DFT (r2SCAN) run on GdRh3 [R-3m] finished: volume of the conventional unit cell (hexagonal axes, Z = 9) = 621.7 Å³
DFT (r2SCAN) run on Pd8O4BrCl7 [P1] finished: volume of the conventional unit cell (20 atoms) = 402.2 Å³, volume per atom = 20.11 Å³
mBEEF run on LuSbS [I4/mmm] finished: volume of the conventional unit cell (12 atoms) = 269.1 Å³
MACE-MPA-0 (machine-learned potential) run on Pt4AgTiCu4 [Pmmm] finished: volume of the conventional unit cell (10 atoms) = 144.0 Å³
SCAN run on Sr2CaSe3 [P-3m1] finished: volume of the conventional unit cell = 174.9 Å³, number of formula units Z = 1, volume per atom = 29.15 Å³
r2SCAN+rVV10 run on Mn2Au3Sb3 [P-1] finished: volume of the conventional unit cell (80 atoms) = 1750 Å³, volume per atom = 21.87 Å³
optB86b-vdW run on Y2GaI2 [P-3m1] finished: volume of the conventional unit cell (Z = 1) = 157.6 Å³
DFT (r2SCAN) run on CoInCrS4 [Imma] finished: volume of the conventional unit cell = 539.0 Å³, number of atoms in the cell = 28, volume per atom = 19.25 Å³
r2SCAN+rVV10 run on double perovskite strontium yttrium tantalate finished: volume of the conventional unit cell = 279.4 Å³, number of formula units Z = 2
r2SCAN+rVV10 run on VO2F (vanadium dioxyfluoride) [Pmmn] finished: volume of the conventional unit cell = 102.9 Å³, number of atoms in the cell = 8
DFT (r2SCAN) run on ScPt3H [Pm-3m] finished: volume of the conventional unit cell = 66.20 Å³, number of atoms in the cell = 5, volume per atom = 13.24 Å³
DFT (r2SCAN) run on Mg2TiRh5B2 [P4/mbm] finished: volume of the conventional unit cell (Z = 2) = 258.8 Å³, volume per atom = 12.94 Å³
DFT (r2SCAN) run on double perovskite Ba2CaMoO6 finished: volume of the conventional unit cell (Z = 4) = 593.2 Å³, volume per atom = 14.83 Å³
MS-PBEl run on Ta2WB6 [R-3m] finished: volume of the conventional unit cell (hexagonal axes) = 243.9 Å³, number of formula units Z = 3
r2SCAN+D3(BJ)-ATM run on Hg2Zn2SeS3 [C2] finished: volume of the conventional unit cell (16 atoms) = 368.4 Å³
r2SCAN+rVV10 run on W4B4Se11S [P-3m1] finished: volume of the conventional unit cell = 756.8 Å³, number of formula units Z = 2
r2SCAN+U+rVV10 run on Mn2TiBr6 [P-31m] finished: volume of the conventional unit cell = 242.5 Å³, number of atoms in the cell = 9
DFT (PBE) run on LaPt2Si2 [P4/nmm] finished: volume of the conventional unit cell (10 atoms) = 185.8 Å³
DFT (PBE) run on NaTaO3 (sodium tantalum oxide) [Cmcm] finished: volume of the conventional unit cell (Z = 4) = 343.6 Å³
WC run on Bi2TaNb3Ge4Sb2 [I4mm] finished: volume of the conventional unit cell (24 atoms) = 474.0 Å³
DFT (PBEsol) run on Sc3CuO6 [P-1] finished: volume of the conventional unit cell (Z = 1) = 106.7 Å³
hybrid DFT (HSE06) run on KVO2(TeO4)·H2O [P21/c] finished: volume of the conventional unit cell = 649.4 Å³, number of formula units Z = 4, volume per atom = 13.53 Å³
rev-vdW-DF2 run on Fe2P (diiron phosphide) [P-62m] finished: volume of the conventional unit cell (9 atoms) = 98.55 Å³
DFT (r2SCAN) run on Sc2ZrO5 [Cmcm] finished: volume of the conventional unit cell = 432.6 Å³, number of atoms in the cell = 32, volume per atom = 13.52 Å³